First-principles data

We ran r2SCAN+rVV10 on a NiBr2(0001)/BaPdS2(110) stack and found that its interface separation energy is 0.336 J m⁻², its d_min (film–substrate) is 3.59 Å and its interface dipole potential step ΔV is 1.41 eV.
When a cubic ZnS(110)/NaMgF3(001) stack is calculated with r2SCAN+rVV10, the interface separation energy is 0.746 J m⁻², the d_min (film–substrate) is 2.07 Å and the interface dipole potential step ΔV is 1.13 eV.
When a TaB(001)/In5Cl9(10-11) stack is calculated with r2SCAN+rVV10 (remark: this method failed a lab check: work of separation), the interface separation energy is 1.44 J m⁻².
When I4/mmm Mn2Au(001) on R-3m AgInO2(01-12) is calculated with r2SCAN+rVV10 (remark: this method failed a lab check: work of separation), the interface separation energy is 2.47 J m⁻².